Calculated properties

TiRuB (Pbam)
functional: DFT-r2SCAN
3d-projected local density of states at the Fermi level per eV per titanium atom: 0.40
4d-projected local density of states at the Fermi level per eV per ruthenium atom: 0.28
2p-projected local density of states at the Fermi level per eV per boron atom: 0.12

monoclinic Ti5VC4 (#12)
functional: DFT-r2SCAN
remark: metallic, and in good metals electrons carry most of the heat
electronic thermal conductivity κ_e at room temperature estimated using the Wiedemann-Franz law: 9.4 W/m·K
Pugh's ductility index (B/G): 2.15
longitudinal sound velocity: 8.01 km s⁻¹
S-wave velocity V_S: 4.29 km s⁻¹
Debye velocity: 4.79 km s⁻¹
Debye temperature: 628 K
κ_L,min: 1.8 W/m·K